DFT results

When NiGeS [P213] is calculated with HSE06 hybrid DFT, the calculated least direct gap is 0.62 eV.
We ran r2SCAN+rVV10 on MgSO4 [Cmcm] and found that its calculated least direct gap is 6.70 eV.